BaC8 (Fddd, #70) was studied in r²SCAN, where its unit-cell volume (72 atoms) equals 886.3 Å³.